F5FeMg (space group C2/c, #15) by r2SCAN+U → stiffness coefficient c44 -29.4 GPa, stiffness coefficient c55 65.0 GPa, stiffness coefficient c66 6.5 GPa, stiffness coefficient c15 58.7 GPa, stiffness coefficient c25 -22.2 GPa, stiffness coefficient c35 -9.3 GPa
As3Be3ClLi4O12 (space group P-43n, #218), at 300 K by r2SCAN → upper cut-off frequency enclosing 50% of the integrated spectral thermal conductivity κ(ω) for 100 nm grains 71 cm^-1, upper cut-off frequency enclosing 90% of the integrated spectral thermal conductivity κ(ω) for 100 nm grains 147 cm^-1
Rb5AuO2Se (space group P4/mmm) by r2SCAN → calculated energy band gap 1.5 eV
Cs2C3HO3N3·2H2O (space group Imm2, #44) by r2SCAN shifted to the HSE06 gap → n∞ 1.60, clamped-ion dielectric permittivity ε(∞) 2.57, index of refraction n for 589 nm light 1.62, birefringence in the long-wavelength limit 0.190, birefringence at 589 nm 0.207, Abbe no. 46
Ba7AgGa5Se15 (space group P31c) by r2SCAN+rVV10 → formation energy per atom -1.6 eV per atom
InN, +0.75% biaxial strain in the (0001) plane by GFN1-xTB (tight binding) → E(ε) − E(0) 0.809 meV atom⁻¹, average of the two in-plane principal stresses (tension taken as positive) 0.965 GPa
ordered SrTe0.25S0.75 (space group R-3m, #166) by GW (G₀W₀@r2SCAN) → calculated energy band gap 3.2 eV
Li4P2S6 (space group P-3m1, #164), vacant S site (Va_S), site 6i at 0.44 0.56 0.75 by DD-RSH-CAM → transition level ε(+2/+1) measured from the VBM 0.63 eV, transition level ε(+2/+1) measured down from the CBM 3.79 eV, transition level ε(+1/0) measured from the VBM 0.97 eV, transition level ε(+1/0) measured down from the CBM 3.45 eV